With r²SCAN, we obtain for PbCd3SnTe5 in Cm a unit-cell volume (20 atoms) of 604.2 Å³.
Calculations on B2 NiAl in Pm-3m with GGA-PBEsol yield a unit-cell volume of 23.45 Å³ and a number of formula units Z of 1.
With r²SCAN, we obtain for Au2Na2Rb2SbP in Pm, no. 6 a unit-cell volume of 231.7 Å³ and a number of formula units Z of 1.
With PET-OMat-S (machine-learned potential), we obtain for PtIr in I41/amd, no. 141 a unit-cell volume (Z = 4) of 120.0 Å³.
Calculations on Al2Ga2N3P in P3m1, no. 156 with PET-OMat-S (machine-learned potential) yield a unit-cell volume (8 atoms) of 104.3 Å³.
Calculations on Mo3S3Se2Te in Cm, no. 8 with r2SCAN+D3(BJ) yield a unit-cell volume (Z = 2) of 361.3 Å³.
With HSEsol, we obtain for LaIr in R-3m a unit-cell volume (hexagonal axes, Z = 6) of 358.0 Å³ and a volume per atom of 29.83 Å³.
Calculations on SnCa4O5 in P21/m, no. 11 with r²SCAN yield a unit-cell volume of 314.8 Å³ and a number of formula units Z of 2.